* HfSiC2 (space group P3m1, trigonal): DFT (PBE) unit cell volume 106.9 Å³, number of atoms in the cell 8
* MnCo2Fe3 (space group P-3m1, trigonal): DFT (PBEsol) unit cell volume (6 atoms) 66.29 Å³
* ErTl3TeO6 (space group R-3c, rhombohedral): r2SCAN meta-GGA unit cell volume (hexagonal axes, Z = 6) 1183 Å³, volume per atom 17.92 Å³
* Nb3TiNa5O12 (space group P3, trigonal): DFT (PBEsol) unit cell volume (Z = 1) 253.5 Å³
* Zn4Cu4Sr3 (space group Immm, orthorhombic): r2SCAN+rVV10 unit cell volume 439.6 Å³, number of formula units Z 2
* Cr2CdAcO8 (space group I-4m2, tetragonal): r2SCAN+U unit cell volume (24 atoms) 360.2 Å³
* α-VIr (space group Cmmm): DFT-LDA unit cell volume (8 atoms) 104.6 Å³
* Mg2MoO5 (space group Cmcm): DFT (PBEsol) unit cell volume (32 atoms) 380.1 Å³